Calculated properties

BaGeTeO6 in P312 by r²SCAN => Ba root mean square displacement (1D RMSD) at 0 K 0.038 Å, Ge root mean square displacement (1D RMSD) at 0 K 0.035 Å, Te root mean square displacement (1D RMSD) at 0 K 0.030 Å, O root mean square displacement (1D RMSD) at 0 K 0.055 Å
BaSr8 in #12 by r²SCAN => EFG asymmetry parameter η at the Ba site 0.45
Ag2CdHfSe2Te2 in Fmm2 by HSE => lowest zone-centre optic mode frequency (negative when imaginary) 30.91 cm^-1
Ga0.733Ru0.267Sb in #216, randomly mixed alloy by r²SCAN+rVV10 => E_f 0.04 eV atom⁻¹
hcp Co in P63/mmc, neutral Co vacancy, Co-rich by r²SCAN => energy of formation 1.95 eV; vs observed: Co (P63/mmc): vacancy formation energy = 1.34 eV (positron angular correlation)
alpha-WO3 in #129 by r²SCAN => isotropic shear modulus μ (Hill approximation) 100.0 GPa, E_VRH 252.5 GPa, c11 361.8 GPa, c12 207.8 GPa, c13 94.61 GPa, c33 201.5 GPa
LaTiCuSi in #47, NM calculation by r²SCAN => cell volume per atom 20.4 Å³/atom
SrIn2S4 in #66 by r²SCAN+rVV10 shifted to the HSE06 gap => threshold energy for direct absorption of 1 per micrometer 3.35 eV, computed E_onset − E_g 0.09 eV, threshold energy for direct absorption of 10 per micrometer 3.96 eV, direct optical absorption coefficient α at λ = 589 nm 0.00 per μm, maximum theoretical PV efficiency for a 0.5-micrometer-thick absorber (direct absorption only) 1.9 %